| formula | symmetry | theory | remark | result |
|---|---|---|---|---|
| Ni3Mn2CoW6 | P4mm | MGGAC | another spin order may be lower | magnetic moment 6.55 μB/formula unit |
| AuPdTiZr | P4mm | r²SCAN | - | magnetic moment 0.00 μB/formula unit |
| Pb3UO6 | Pnma | r²SCAN | - | magnetic moment 0.00 μB per formula unit |
| cubic perovskite strontium cobaltite | Pm-3m | r²SCAN | - | net moment per formula unit 2.64 μB |
| Ni2P2O7 | C2/m | r²SCAN | - | magnetic moment 0.00 μB/formula unit |
| Cr7Ge | P4/mmm | r²SCAN | the magnetic order is undecided | total magnetic moment 3.31 μB/formula unit |
| VHf3S4Se4 | Pm | rVV10 | another spin order may be lower | net magnetic moment 1.07 μB per formula unit |
| ZrScGe | I4/mmm | r²SCAN | - | net magnetic moment 0.00 μB per formula unit |
| MnLi2Br2Cl2 | Pmm2 | PBEsol | another spin order may be lower | net magnetic moment 5.00 μB per formula unit |
| IrAl2O6 | P42/mnm | r²SCAN | - | net magnetic moment 0.00 μB/formula unit |
| V6CoNi | Pm-3 | r²SCAN | - | net magnetic moment 0.00 μB per formula unit |
| LuNaO2 | R-3m | r²SCAN | - | net moment 0.00 μB/formula unit |